Calculated properties

crystal & space group & theory & density of states at the Fermi level [per eV per atom] \\
\hline
tetragonal La$_2$NiPt$_4$Ga$_3$ & P-4m2, No. 115 & DFT (r2SCAN) & 0.51 \\
tetragonal BaPt$_3$Ga$_4$ & P4/mmm, No. 123 & DFT (r2SCAN) & 0.43 \\
orthorhombic SrCuP$_2$ & Cmcm, No. 63 & DFT (r2SCAN) & 0.26 \\
monoclinic Na$_3$U$_2$NpN$_6$ & C2/m, No. 12 & DFT (r2SCAN) & 0.39 \\